Computed values

Compound; Space group; Functional; Result
Ca3AsN; Pm-3m; r2SCAN shifted to the HSE06 gap; "absorption coefficient at 589 nm from direct transitions 4.1 per μm; ideal solar cell efficiency η (thickness L = 0.5 μm, direct absorption) 29.8 %"
VTi2Zr; No. 123; DFT (r2SCAN); "imaginary dielectric function ε2 (interband only) at 0.5 eV 62; imaginary dielectric function ε2 (interband only) at 0.75 eV 49; imaginary dielectric function ε2 (interband only) at 1 eV 35; imaginary dielectric function ε2 (interband only) at 1.25 eV 26; imaginary dielectric function ε2 (interband only) at 1.5 eV 22; imaginary dielectric function ε2 (interband only) at 2 eV 18"
Ru3CoLa4Si4; No. 115; DFT (r2SCAN); Fermi-level density of states 0.64 per eV per atom
HfZrAu2; P4mm; hybrid DFT (HSE06); "single-crystal elastic constant C13 112.8 GPa; single-crystal elastic constant C33 212.1 GPa; single-crystal elastic constant C44 85.58 GPa; Voigt-Reuss-Hill Poisson ratio ν_VRH 0.295; vL (polycrystal) 4.094 km s⁻¹; transverse wave speed cT in a polycrystalline solid 2.206 km s⁻¹"